First-principles data

[PET-OMAD-S (machine-learned potential)] Mg6Ga3Si2Ge (space group No. 5), biaxially strained by -1.6% in the (001) plane: lowest ω_opt(Γ) (< 0 if imaginary) = 72.16 cm^-1
[Boltzmann equation in PET-MAD, on a structure that the potential relaxed and DFT didn't, with Hg's mass set to 112.4] HgCd4Te5 (space group No. 82), temperature: 300, mass of: Hg, mass: 112.4: orientationally averaged κ_ph at T = 300 K from the BTE with a machine-learned force field and an artificial mass for one element = 2.82 W/mK, largest principal value of the MLIP-BTE lattice thermal conductivity tensor at 300 K after mass substitution on one element = 2.96 W/mK, phonon thermal conductivity κ_ph in the lowest-κ direction at 300 K, from the Boltzmann equation with an ML potential and a modified mass for one element = 2.56 W/mK, κ_L,max/κ_L,min at 300 K with the mass of one element altered (MLIP, BTE) = 1.16, directionally averaged lattice thermal conductivity of the isotopically pure crystal at 300 K from the Boltzmann transport equation using a machine-learned interatomic potential, with a modified mass for one element = 2.84 W/mK, average fractional linewidth Γ/ω at T = 300 K from the ML-potential phonon BTE with a fictitious mass for one atomic species = 4.17 %
[r2SCAN] Th5Np3S8 (space group No. 166): incompressibility = 109 GPa
[r2SCAN] Sc3PtGaAl2Ge2 (space group Amm2): total DOS at the Fermi energy calculated with SOC = 0.46 per eV per atom
[PBEsol + SOC] Cu2GeTe3 (copper germanium telluride) (space group No. 44): superconducting T_c for a Coulomb pseudopotential of 0.10 = 0.00 K, superconducting T_c for a Coulomb pseudopotential of 0.16 = 0.00 K
[r2SCAN] MgFeAl9 (space group No. 194): principal component of the electric field gradient at the magnesium site = -0.19 ×10²¹ V/m², EFG asymmetry parameter η at the Mg site = 0.00, absolute value of the nuclear quadrupole coupling constant of magnesium = 0.896 MHz, highest Mg NQR frequency = 0.269 MHz, principal component of the electric field gradient at the iron site = -1.66 ×10²¹ V/m², EFG asymmetry parameter η at the Fe site = 0.00
[HSE06] ZrI2 (space group P-1): max. abs. magnetic moment per Zr atom (within atomic spheres) = 0.34 μB
[PBEsol] Nb5V (space group No. 12), (100) surface, slab thickness = 19.4 Å: calculated band-gap energy = 0.00 eV
[r2SCAN] Li2ZrAs2 (space group P-3m1): principal component of the electric field gradient at the lithium site = 0.00 ×10²¹ V/m², principal component of the electric field gradient at the zirconium site = -2.53 ×10²¹ V/m², EFG asymmetry parameter η at the Zr site = 0.00, absolute value of the nuclear quadrupole coupling constant of zirconium = 10.8 MHz, highest Zr NQR frequency = 3.24 MHz, principal component of the electric field gradient at the arsenic site = -0.74 ×10²¹ V/m²
[HSE06] WB2 (space group R-3m), neutral B interstitial, 36-atom cell: density of electronic states g(E) within roughly 0.4 eV on either side of the Fermi level = 0.218 states/eV per atom
[HSE06 + SOC] junction between Ga0.9375Al0.0625N and In0.1875Al0.5Ga0.3125N grown on GaN(10−10) (remark: this method failed a lab check: barrier for holes): valence band step from In0.1875Al0.5Ga0.3125N to Ga0.9375Al0.0625N = 0.135 eV
[HSE06] 4H-zinc monosulfide (space group No. 186), Cu at the Zn position (CuZn), Wyckoff site 2b, x = 1/3, y = 2/3, z = 0.25: ZPL energy for electron capture by the 0 charge state = 2.37 eV, d_FC (electron capture, initial charge state 0) = 0.27 eV, ⟨ħω⟩ (e⁻ capture, initial q = 0) = 32 meV, lower bound to the Huang-Rhys S factor for electron capture at a centre in charge state 0 = 8.3, configuration-coordinate crossing-point barrier for electron capture by the 0 charge state = 4.13 eV, peak emission energy E_em for electron capture at charge 0 (if radiative) = 2.10 eV
[r2SCAN] Chevrel-phase BiMo6Se8: average interband dielectric loss factor ε″ over the 800–2500 nm band = 16
[WC] BaGeAs (space group No. 187) (remark: doubtful): density of electronic states g(E) within roughly 0.2 eV on either side of the Fermi level = 0.451 states/eV per atom, average Fermi velocity = 6.191 10⁵ m/s
[r²SCAN with hybrid band edges] Y0.7Zr0.3O1.65/GaN interface (remark: a learned potential made the glass; this method failed a lab check: barrier for electrons): electron tunneling barrier = 1.607 eV
[r2SCAN] NaLaHgF6 (space group No. 143): E above hull = 0.0 meV per atom, atomization energy per atom = 4.39 eV atom⁻¹, mass per unit volume = 6.53 g/cm^3, formation enthalpy with spin-orbit coupling = -3.190 eV atom⁻¹
[r²SCAN + SOC] K2CuP (space group No. 63) (remark: The undoped crystal's own electrons and holes change the coefficient by 10 μV/K or more up to 10¹⁸ per cm³ at 900 K, and the second set's often at heavier doping and lower temperature too. Those values hang on the gap, and on giving electrons and holes the same relaxation time. r2SCAN usually makes a gap too narrow. HSE06 gives these bands a gap of 1.88 eV): Seebeck coefficient α at 900 K without doping = -648 μV K⁻¹
[r2SCAN] Heusler Ru2TiSn (space group No. 225): incompressibility = 225 GPa
[HSE06] Pd8Au (space group No. 139), neutral Pd vacancy defect (VPd) (next to 2 Au and 10 Pd), 27-site supercell, μ_Au at the Au-rich limit (remark: doubtful: it includes the strain energy of another functional's geometry): E_f = 1.17 eV
[MACE-MPA-0 (machine-learned potential)] VWMoMn (space group No. 131), ε_[001] = -1%, uniaxial: elastic strain energy = 1.554 meV per atom, uniaxial stress (tension positive) = -3.469 GPa
[r²SCAN with HSE06 band edges] Li4Ca2MgSi2N6 (space group No. 12), P at the Si position (PSi), under the most favorable growth conditions for the defect (remark: further charges may be stable): formation energy at the VBM for charge state +1 = -1.68 eV, formation energy at the VBM for charge state -1 = 5.42 eV
[SOGGA] VW2C2N (space group No. 38), in the NbW2C2N lattice: density of electronic states g(E) within roughly 0.2 eV on either side of the Fermi level = 0.144 states/eV per atom
[PBEsol+DMFT at 600 K with a fixed double counting] Co3NiIr5Pt (space group No. 6), double counting: fixed, bands: pbesol, kelvin: 600: share of the density of states projected onto magnetic ions at the poorer gap edge in dynamical mean-field theory (0 if there is no gap or a wide band sets it) = 0.00 %
[r2SCAN] Nb2W3Mo2 (space group No. 166), neutral W-on-Mo antisite defect (WMo), simulation box of 28 atoms: average outward displacement of the defect's nearest neighbors = 0.004 Å, maximum host-atom displacement = 0.009 Å